DFT results

With MACE-MPA-0 (machine-learned potential), we obtain for Pt3Al (Pm-3m) (-2.25% uniaxial strain along [111], other dimensions held) a lowest optical-branch frequency at the BZ center (negative for an imaginary mode) of 97.12 cm⁻¹.
With r2SCAN, we obtain for tetragonal Al₃NP₂ (P-4m2) a lowest optical-branch frequency at the BZ center (negative for an imaginary mode) of 104.3 cm⁻¹, a κl,avg (300 K) of 33.59 W/m·K, a 300 K lattice thermal conductivity (LTC) transverse to the c axis of 38.48 W/m·K, a lattice thermal conductivity κL along c at room temperature of 23.82 W/m·K and a mean phonon thermal conductivity κph at room temperature, excluding phonon-isotope scattering of 33.60 W/m·K.
With PBEsol, we obtain for hexagonal MgZnO₂ (magnesium zinc oxide) (P-6m2) a lowest optical-branch frequency at the BZ center (negative for an imaginary mode) of 197.2 cm⁻¹, a κl,avg (300 K) of 27.78 W/m·K, a 300 K lattice thermal conductivity (LTC) transverse to the c axis of 22.47 W/m·K, a lattice thermal conductivity κL along c at room temperature of 38.40 W/m·K and a mean phonon thermal conductivity κph at room temperature, excluding phonon-isotope scattering of 28.82 W/m·K.
Calculations on GaAlPSb (Pmm2) (+3% biaxial strain in the (010) plane) with r2SCAN yield a lowest optical-branch frequency at the BZ center (negative for an imaginary mode) of 90.47 cm⁻¹, a κl,avg (300 K) of 24.01 W/m·K and a mean phonon thermal conductivity κph at room temperature, excluding phonon-isotope scattering of 24.68 W/m·K.
Calculations on YPd2Al3 (P6/mmm) with r2SCAN yield a lowest optical-branch frequency at the BZ center (negative for an imaginary mode) of 130.3 cm⁻¹.
With MACE-MPA-0 (machine-learned potential), we obtain for cubic LaTi₇O₁₂ (lanthanum titanium oxide) (Im-3) a lowest optical-branch frequency at the BZ center (negative for an imaginary mode) of -214.7 cm⁻¹.
With MACE-MPA-0 (machine-learned potential), we obtain for tetragonal Ba₂Sr₂InGa₃Al₄ (I4mm) (+4.5% shear strain between [110] and [001]) a lowest optical-branch frequency at the BZ center (negative for an imaginary mode) of 56.51 cm⁻¹.
Calculations on cubic MgPb₃O₄ (magnesium lead oxide) (P-43m) with HSE06 yield a lowest optical-branch frequency at the BZ center (negative for an imaginary mode) of -182.5 cm⁻¹.
With LDA, we obtain for NbSn3S8 (P-3m1) (remark: doubtful: it relaxed to a cell whose proportions differ from the given one's by over 8%) a lowest optical-branch frequency at the BZ center (negative for an imaginary mode) of -59.20 cm⁻¹.
Calculations on Hf2Pt2GaSb (I-42d) with PBEsol yield a lowest optical-branch frequency at the BZ center (negative for an imaginary mode) of 94.15 cm⁻¹.
Calculations on tetragonal intermetallic Zr₃Cu₂ (I4/mmm) with r2SCAN yield a lowest optical-branch frequency at the BZ center (negative for an imaginary mode) of 102.3 cm⁻¹.
With r2SCAN, we obtain for orthorhombic Ba₂CuNiGe₆ (barium copper nickel germanide) (Amm2) (at 4 GPa) a lowest optical-branch frequency at the BZ center (negative for an imaginary mode) of 84.88 cm⁻¹.
With HSE06, we obtain for orthorhombic intermetallic TiNb₂Mn (Immm) a lowest optical-branch frequency at the BZ center (negative for an imaginary mode) of 167.9 cm⁻¹.
Calculations on cubic LiCu₃TiTe₄ (lithium copper titanium telluride) (P-43m) (+4.5% biaxial strain in the (111) plane) with r2SCAN yield a lowest optical-branch frequency at the BZ center (negative for an imaginary mode) of 59.71 cm⁻¹, an ε∞ (isotropic average) of 8.177 and a directionally averaged long-wavelength refractive index of 2.860.
Calculations on cubic intermetallic LiNbIrGa (F-43m) with PBEsol yield a lowest optical-branch frequency at the BZ center (negative for an imaginary mode) of 184.6 cm⁻¹ and a double refraction (ne − no) of 0.000.
Calculations on cubic intermetallic HfRhCo₄ (F-43m) with r2SCAN yield a lowest optical-branch frequency at the BZ center (negative for an imaginary mode) of 128.1 cm⁻¹.
Calculations on trigonal Cr₂O (chromium oxide) (P-3m1) with HSE06 (remark: not the ground state; doubtful) yield a lowest optical-branch frequency at the BZ center (negative for an imaginary mode) of 74.03 cm⁻¹.
Calculations on Sc2Sn (I4/mmm) with PET-OMat-S (machine-learned potential) (remark: doubtful: it relaxed to a cell whose proportions differ from the given one's by over 8%) yield a lowest optical-branch frequency at the BZ center (negative for an imaginary mode) of 140.7 cm⁻¹.
Calculations on tetragonal Mg₃BN₃ (magnesium boron nitride) (P4/mmm) (-0.75% biaxial strain in the (100) plane) with HSE06 yield a lowest optical-branch frequency at the BZ center (negative for an imaginary mode) of 149.2 cm⁻¹.
With HSE06, we obtain for hexagonal Sc₃Pd₂Ga₃Si (scandium palladium gallium silicide) (P-62m) a lowest optical-branch frequency at the BZ center (negative for an imaginary mode) of 103.4 cm⁻¹.
Calculations on hexagonal intermetallic Zr₆PtAl₂ (P-62m) with HSE06 yield a lowest optical-branch frequency at the BZ center (negative for an imaginary mode) of 96.28 cm⁻¹.
With PBEsol, we obtain for triclinic AgSnF₆ (silver tin fluoride) (P-1) (+3% biaxial strain in the (001) plane, other dimensions held) a lowest optical-branch frequency at the BZ center (negative for an imaginary mode) of 51.50 cm⁻¹.
Calculations on tetragonal intermetallic TaNb₅Ir₂ (I4/mmm) with HSE06 yield a lowest optical-branch frequency at the BZ center (negative for an imaginary mode) of 36.19 cm⁻¹.
Calculations on tetragonal intermetallic Sc₂CoIn (P4/mmm) with PBEsol yield a lowest optical-branch frequency at the BZ center (negative for an imaginary mode) of 104.0 cm⁻¹.